1. RuCoGeAl in P4mm: revPBE magnetic moment 0.37 μB/formula unit
2. Hf$_{2}$VS$_{6}$ in P$\bar{3}$1m, no. 162: LDA (remark: another spin order may be lower) magnetic moment 1.00 μB/formula unit
3. Hg$_{4}$Zr$_{3}$Sc$_{2}$B$_{8}$ in P$\bar{3}$m1, no. 164: r²SCAN magnetic moment 0.00 μB/formula unit
4. ReTiSi$_{4}$ in P4/mmm, no. 123: r²SCAN magnetic moment 0.00 μB/formula unit